Computed values

Within TM, Co3Fe2Si (P-3m1, No. 164) is found to have a conventional cell volume of 65.50 Å³ and a number of atoms in the cell of 6. Within GGA-PBEsol, Al3Cu (P4/mmm, No. 123) is found to have a cell volume V (Z = 1) of 58.68 Å³.